First-principles data

orthorhombic KIn(SeO3)2 [No. 62] / r²SCAN / specific heat capacity at constant volume cV (T = 298 K): 0.477 J/g·K
monoclinic Rb3InS3 [No. 12] / r2SCAN+rVV10 / specific heat capacity at constant volume cV (T = 298 K): 0.356 J/g·K
Zn4MnOS4 [Cm] / r²SCAN / specific heat capacity at constant volume cV (T = 298 K): 0.481 J/g·K
rhombohedral HgGa4As4Se [No. 160] / r2SCAN+rVV10 / specific heat capacity at constant volume cV (T = 298 K): 0.272 J/g·K
monoclinic CrPSe3S [No. 12] / r2SCAN+rVV10 / specific heat capacity at constant volume cV (T = 298 K): 0.380 J/g·K
rock-salt CaSe / r2SCAN+rVV10 / specific heat capacity at constant volume cV (T = 298 K): 0.398 J/g·K
orthorhombic Ba2Fe2O5 [No. 74] / r2SCAN+U / specific heat capacity at constant volume cV (T = 298 K): 0.404 J/g·K
Ag2Cr2TiS6 [P-31m] / r²SCAN / specific heat capacity at constant volume cV (T = 298 K): 0.446 J/g·K
HfNBr [Pmmn] / r2SCAN+rVV10 / specific heat capacity at constant volume cV (T = 298 K): 0.227 J/g·K
tetragonal LiSiBO4 [No. 82] / r²SCAN / specific heat capacity at constant volume cV (T = 298 K): 0.895 J/g·K
orthorhombic perovskite KCaF3 / r²SCAN / specific heat capacity at constant volume cV (T = 298 K): 0.826 J/g·K
orthorhombic ordered CdTe0.75S0.25 [No. 25] / r2SCAN+rVV10 / specific heat capacity at constant volume cV (T = 298 K): 0.223 J/g·K
orthorhombic In2AlN3 [No. 36] / r²SCAN / specific heat capacity at constant volume cV (T = 298 K): 0.361 J/g·K
tetragonal SrAg2F8 [No. 97] / r²SCAN / specific heat capacity at constant volume cV (T = 298 K): 0.513 J/g·K
cubic RbY3F10 [No. 225] / r²SCAN / specific heat capacity at constant volume cV (T = 298 K): 0.561 J/g·K
monoclinic BiCo2BP2O10 [No. 11] / r2SCAN+U / specific heat capacity at constant volume cV (T = 298 K): 0.462 J/g·K
orthorhombic BeGeAsP [No. 24] / r²SCAN / specific heat capacity at constant volume cV (T = 298 K): 0.436 J/g·K
tetragonal Mg2FeF6 [No. 136] / r2SCAN+U / specific heat capacity at constant volume cV (T = 298 K): 0.847 J/g·K
orthorhombic NaIO3 [No. 62] / r²SCAN / specific heat capacity at constant volume cV (T = 298 K): 0.502 J/g·K
monoclinic SiC2N6H12F6 [No. 12] / r2SCAN+rVV10 / specific heat capacity at constant volume cV (T = 298 K): 1.20 J/g·K
monoclinic AlAsS3 [No. 12] / r2SCAN+rVV10 / specific heat capacity at constant volume cV (T = 298 K): 0.549 J/g·K
zircon-type TmPO4 / r²SCAN / specific heat capacity at constant volume cV (T = 298 K): 0.373 J/g·K
MgCd3Te4 [I-42m] / r2SCAN+rVV10 / specific heat capacity at constant volume cV (T = 298 K): 0.221 J/g·K
BaPb2BrF5 [P4/nmm] / r²SCAN / specific heat capacity at constant volume cV (T = 298 K): 0.288 J/g·K
Co(VO)2(PO4)2 [P21/c] / r2SCAN+U / specific heat capacity at constant volume cV (T = 298 K): 0.644 J/g·K
CsFe2F6 [Pnma] / r2SCAN+U / specific heat capacity at constant volume cV (T = 298 K): 0.543 J/g·K
orthorhombic KBaPS4 [No. 62] / r2SCAN+rVV10 / specific heat capacity at constant volume cV (T = 298 K): 0.461 J/g·K
monoclinic La3Y13O24 [No. 5] / r²SCAN / specific heat capacity at constant volume cV (T = 298 K): 0.418 J/g·K
tetragonal KAgF4 [No. 140] / r²SCAN / specific heat capacity at constant volume cV (T = 298 K): 0.580 J/g·K
Bi3(TeO6)(BO3) [P63] / r²SCAN / specific heat capacity at constant volume cV (T = 298 K): 0.286 J/g·K
Mg2CdZnS4 [I-42m] / r²SCAN / specific heat capacity at constant volume cV (T = 298 K): 0.503 J/g·K
YScS3 [Pnma] / r²SCAN / specific heat capacity at constant volume cV (T = 298 K): 0.493 J/g·K